Calculated properties

Calculations on GaZnCuSe$_{3}$ (space group Cm) with r2SCAN with HSE06 band edges yield a p-type Fermi-level pinning energy relative to the valence band maximum of -0.07 eV and an n-type Fermi-level limit below the conduction band edge of 0.32 eV.
Calculations on ordered Mg$_{0.4}$Cd$_{0.6}$Te$_{0.2}$S$_{0.8}$ (space group I$\bar{4}$m2) with r2SCAN+rVV10 with HSE06 band edges yield a p-type Fermi-level pinning energy relative to the valence band maximum of -0.40 eV and an n-type Fermi-level limit below the conduction band edge of -0.17 eV.
With r2SCAN with HSE06 band edges, we obtain for distorted perovskite calcium hafnium sulfide a p-type Fermi-level pinning energy relative to the valence band maximum of 0.63 eV and an n-type Fermi-level limit below the conduction band edge of -0.25 eV.
Calculations on Li2W2O7 (space group P-1) with r2SCAN with HSE06 band edges yield a p-type Fermi-level pinning energy relative to the valence band maximum of 2.23 eV.